[PBE] MgInSe2I (P2/m): conventional cell volume = 151.2 Å³, number of formula units Z = 1
[r2SCAN] AsBa4S3 (Pm-3m, no. 221): unit cell volume = 272.8 Å³, number of formula units Z = 1
[SevenNet-l3i5 (machine-learned potential)] Mg3O4Zn (Pmm2, no. 25): unit cell volume = 92.01 Å³, number of formula units Z = 1
[PET-OMat-S (machine-learned potential)] CaHgF2I2 (R-3m): unit-cell volume (hexagonal axes, 18 atoms) = 667.8 Å³, volume per atom = 37.10 Å³
[PET-OMat-S (machine-learned potential)] CoPt3Al12 (P4/mmm): conventional cell volume = 235.6 Å³, number of formula units Z = 1
[r2SCAN] Cs2F6GaRb (C2/m, no. 12): unit cell volume = 383.6 Å³, number of atoms in the cell = 20, volume per atom = 19.18 Å³
[r2SCAN] TiMn2B4 (Immm): unit cell volume (Z = 2) = 119.0 Å³
[r2SCAN+rVV10] ZnGaSi2P4 (C2): unit cell volume (128 atoms) = 2469 Å³